DFT results

Calculations on NaLi2CdTl2 (P4/mmm, #123) with r²SCAN yield an E_form of -0.2 eV per atom.
Calculations on LiB2C2 (P-3m1, #164) with r2SCAN+rVV10 yield an E_form of 0.0 eV per atom.